According to optPBE-vdW, orthorhombic Ag2ScF5 (#71) has a mean atomic volume of 15.3 Å³ per atom.